compound & symmetry & system & method & remark & result \\
\hline
CdSb₂ & Pa3̄, cubic & - & MS-B86bl & - & average DOS within approximately ±0.4 eV of the Fermi level 0.590 states/eV per atom; total-energy difference E − E_I4122 157.1 meV per atom \\
La₆SbAs₂Te₃ & C2/m, monoclinic & - & N12 & - & average DOS within approximately ±0.4 eV of the Fermi level 0.662 states/eV per atom; mixing enthalpy with respect to P4/mmm La₂AsTe and P4/mmm La₂SbTe -1.829 meV per atom \\
La₆P₅S & C2/m, monoclinic & La-site Hf (Hf_La) (site 2 of 2), substituted fraction x = 1/18 & r²SCAN & doubtful & average DOS within approximately ±0.4 eV of the Fermi level 0.241 states/eV per atom \\
delta-WC & - & - & AM05 & - & average DOS within approximately ±0.4 eV of the Fermi level 0.163 states/eV per atom \\
BaSrCu₆Si₂ & P4̄m2, tetragonal & superlattice with 1/1 periodicity & r2SCAN+SOC & - & average DOS within approximately ±0.4 eV of the Fermi level 0.402 states/eV per atom \\
Sr2IrPtCN & F222 & - & r²SCAN & - & average DOS within approximately ±0.4 eV of the Fermi level 0.298 states/eV per atom; highest zone-center phonon frequency of the computed cell 970.2 1/cm \\
Zn₃Al₂Sn₃N₈ & Pm, monoclinic & Sn-site Pb (Pb_Sn) (site 1 of 3), substituted fraction x = 1/6 & r²SCAN & - & average DOS within approximately ±0.4 eV of the Fermi level 0.134 states/eV per atom \\
C₁₂H₈N₂Te₄ & P1̄, triclinic & under an applied pressure of 2 GPa & LDA & - & average DOS within approximately ±0.4 eV of the Fermi level 0.092 states/eV per atom \\